Al$_{5}$Si [P$\bar{6}$2m] was studied in r2SCAN, where its hyperbolic bandwidth equals 0.00 eV and its average interband ε₂ between 800 and 2500 nm equals 99.
Within r2SCAN, a (102)-oriented surface of tetragonal Ru$_{2}$Ge$_{3}$ (Ge-terminated, with Ge and Ge beneath, from the bulk band edges) is found to have a surface electron affinity (EA) of 3.96 eV.
Ni$_{4}$MgLa$_{2}$Sb$_{3}$ [P$\bar{4}$m2] was studied in r2SCAN, where its mean Bader charge on lanthanum atoms equals 1.50 e, its mean Bader charge on magnesium atoms equals 1.46 e, its mean Bader charge on nickel atoms equals -0.67 e and its mean Bader charge on antimony atoms equals -0.60 e.
C$_{11}$H$_{16}$O$_{2}$S$_{5}$ [P2$_{1}$] was studied in r²SCAN+rVV10 shifted to the HSE06 gap, where its long-wavelength index of refraction equals 1.86, its ε$_{∞}$ equals 3.45, its optical constant n at 589 nm equals 1.93, its birefringence in the long-wavelength limit equals 0.199, its birefringence Δn at 589 nm equals 0.274 and its Abbe no. equals 12.
Ta$_{2}$Ba$_{2}$O$_{7}$ [Cmcm] was studied in r²SCAN, of the electrons alone, at long wavelengths, where its birefringence Δn equals 0.117 and its refractive index (RI) equals 2.078.
Within r2SCAN, Zn$_{15}$Ag$_{2}$Sc$_{2}$ [R$\bar{3}$m] is found to have a plasma frequency ω$_{p}$ of 4.17 eV, a r.m.s. Fermi speed of 5.33 ×10⁵ m/s, an interconnect figure of merit ρλ of 16.3 ×10⁻¹⁶ Ω m², a smallest principal plasma frequency of 3.78 eV, a Drude plasma energy (maximum over directions) of 4.86 eV and a ρλ along the most favorable axis of 12.1 ×10⁻¹⁶ Ω m².
Within r2SCAN, Ga$_{3}$La$_{4}$ [R$\bar{3}$] is found to have a modulus of rigidity (G) of 11.4 GPa, a Young's modulus of elasticity of 31.4 GPa, a Poisson's ratio of 0.38, a crystallographic density D$_{x}$ of 6.49 g cm⁻³, a bulk modulus of 38.6 GPa and a universal anisotropy of 2.7.
A (10$\bar{1}$3)-oriented surface of Nb$_{2}$TaB$_{6}$ [P6/mmm] (terminated by 3 B, with TaNb$_{2}$ beneath) was studied in r2SCAN, where its surface energy per unit area equals 1.78 J/m².